| Compound | Symmetry | Case | Method | Harmonic heat capacity at 298 K by a learned potential [J/(mol K)] |
|---|---|---|---|---|
| TaIrSn | Pnma | element: Sn | a learned potential, harmonic, at constant volume, on a structure that the potential relaxed and DFT didn't | 72.0 |